DFT results

AlAsO4 (I-4, No. 82) | harmonic phonons in HSE06 (as a correction to r2SCAN's) | first moment of the normalized HSE06 phonon DOS 471 cm-1 | ZPE (HSE06) 87.5 meV atom⁻¹ | lowest HSE06 phonon frequency among modes that double the primitive cell (negative if imaginary) 34 cm-1 | phonon ω_max (HSE06) 1057 cm-1